Within PBEsol, ScWC$_2$ (scandium tungsten carbide) [I4$_1$/amd, tetragonal] is found to have a volume of the conventional unit cell of 171.7 Å³, a number of formula units Z of 4 and a volume per atom of 10.73 Å³. HfZrSe4 [R-3m] was studied in PET-OMat-S (machine-learned potential), where its volume of the conventional unit cell (hexagonal axes) equals 401.0 Å³ and its number of formula units Z equals 3. CaScNi$_3$Si$_4$ (calcium scandium nickel silicide) [Cmcm, orthorhombic] was studied in r2SCAN, where its unit-cell volume (36 atoms) equals 541.8 Å³ and its volume per atom equals 15.05 Å³. Within r2SCAN, Bi(SO$_4$)F [C2/m, monoclinic] is found to have a cell volume V of 411.0 Å³ and a number of formula units Z of 4. Within PET-OMAD-S (machine-learned potential), the Re-Al-Pb compound ReAlPb [P4/nmm, tetragonal] is found to have a unit cell volume (6 atoms) of 112.3 Å³ and a volume per atom of 18.72 Å³. HfTi$_2$N$_2$ (hafnium titanium nitride) [Immm, orthorhombic] was studied in HSE06, where its volume of the conventional unit cell equals 122.0 Å³, its number of formula units Z equals 2 and its volume per atom equals 12.20 Å³. Within PBEsol, Sn$_3$Ge$_3$N$_8$ [P$\bar{6}$, hexagonal] is found to have a conventional cell volume of 198.7 Å³, a number of formula units Z of 1 and a volume per atom of 14.20 Å³. Within PBEsol, Pt$_3$Ge$_4$ (platinum germanide) [C2/m, monoclinic] is found to have a unit-cell volume (14 atoms) of 244.5 Å³. Within PBEsol, NaCrSe$_2$ (sodium chromium selenide) [P$\bar{3}$m1, trigonal] is found to have a volume of the conventional unit cell of 81.07 Å³, a number of atoms in the cell of 4 and a volume per atom of 20.27 Å³. sodium thallium gadolinium chloride (Na₂TlGdCl₆) [R3̄] was studied in r2SCAN, where its unit-cell volume (hexagonal axes) equals 912.0 Å³, its number of atoms in the cell equals 30 and its volume per atom equals 30.40 Å³. SrCaHf2O6 [Cmmm] was studied in PBE, where its unit-cell volume equals 271.5 Å³ and its number of atoms in the cell equals 20. Within HSE06, CsHgTlCl$_6$ (cesium mercury thallium chloride) [P312, trigonal] is found to have a volume of the unit cell (9 atoms) of 321.2 Å³.